DFT results

- Dy₂Mo₃Si₄ (001) surface in P2₁/c, half a layer of Mo termination above Dy: DFT-r2SCAN mean in-plane tensile surface stress 2.2 N/m
- Mg₄Pd₃Au (01-18) surface in R-3m, Mg₄Pd₃Au termination above Mg₄Pd₃Au: DFT-r2SCAN mean in-plane tensile surface stress 1.4 N/m
- Magnéli phase V₇O₁₃ (103) surface, half a layer of O termination above half a layer of O and O: DFT-r2SCAN mean in-plane tensile surface stress 1.2 N/m
- CoPO3F·3H2O in P-1, (101) surface, ending in O over FH: r2SCAN+U+rVV10 mean in-plane tensile surface stress 0.4 N/m
- MgNbPd₆ (101) surface in P4/mmm, half a layer of MgPd termination above 2 Pd: DFT-r2SCAN mean in-plane tensile surface stress 1.5 N/m
- EuAuSb (10-10) surface in P6₃/mmc, half a layer of Eu termination above AuSb: r2SCAN+rVV10 mean in-plane tensile surface stress -0.1 N/m
- CaMgSi (calcium magnesium silicide) in Pnma, (001) surface plane, Ca termination above Si: DFT-r2SCAN mean in-plane tensile surface stress 0.1 N/m
- LaMg4Rh in Pmma, (101) surface, ending in half a plane of Mg over La: DFT-r2SCAN mean in-plane tensile surface stress 0.5 N/m
- TaNb₁₁ (011) surface in Immm, half a layer of Nb termination above Nb, Nb, Nb, Nb, Nb and Ta: DFT-r2SCAN mean in-plane tensile surface stress 1.6 N/m
- Ba4YMn3O12 in R-3m, (10-11) surface, ending in half a plane of Y over Ba: DFT-r2SCAN mean in-plane tensile surface stress 1.0 N/m
- MgB₂C₂ (011) surface in Pnnm, C termination above B: DFT-r2SCAN mean in-plane tensile surface stress -0.9 N/m
- Sc(NH₃)Br₃ (101) surface in P-1, H termination above H and Br: r2SCAN+rVV10 mean in-plane tensile surface stress 0.0 N/m
- LaPdGe₂ (001) surface in Cmcm, LaPdGe₂ termination above LaPdGe₂: DFT-r2SCAN mean in-plane tensile surface stress 1.8 N/m
- Sc₂RuZn₂ (101) surface in I4/mmm, Sc termination above Zn: DFT-r2SCAN mean in-plane tensile surface stress 1.5 N/m
- NdNiGe₃ (010) surface in Cmmm, 2 Ge termination above Ni: DFT-r2SCAN mean in-plane tensile surface stress 1.3 N/m
- beta-ZnP2 in P21/c, (001) surface, ending in ZnP over ZnP and P: DFT-r2SCAN mean in-plane tensile surface stress 2.3 N/m
- B₂S₃ (boron trisulfide) in P2₁/c, (101) surface plane, S (out of BS) termination above B (out of BS), S, BS, B₄S₆, BS, S, BS, BS and S: r2SCAN+rVV10 mean in-plane tensile surface stress -0.1 N/m
- α-NaFeO2-type SrHfN₂ (10-11) surface in R-3m, half a layer of Sr termination above N: DFT-r2SCAN (remark: The ionisation energy lies outside the usual range, so it may be wrong) mean in-plane tensile surface stress 0.6 N/m
- BaYAgSe3 in P21/m, (001) surface, ending in Se over YSe: r2SCAN+rVV10 mean in-plane tensile surface stress 1.2 N/m
- Cu₃TaTe₃Se (11-20) surface in R3m, Te termination above half a layer of Cu and CuTaTeSe: r2SCAN+rVV10 mean in-plane tensile surface stress 0.2 N/m
- Sr2MgZn4Sn3 in P-4m2, (112) surface, ending in ZnSn over Sr2MgZn2Sn: DFT-r2SCAN mean in-plane tensile surface stress 0.7 N/m
- Ba₂Ca₂Bi₂O (100) surface in I4/mmm, Ba₂Ca₂Bi₂O termination above Ba₂Ca₂Bi₂O: r2SCAN+rVV10 mean in-plane tensile surface stress 0.7 N/m
- C15 HoIr₂ (100) surface, half a layer of Ir termination above Ho: DFT-r2SCAN mean in-plane tensile surface stress 2.5 N/m
- Co₂N (dicobalt nitride) in Pnnm, (100) surface plane, half a layer of N termination above Co: DFT-r2SCAN mean in-plane tensile surface stress 1.3 N/m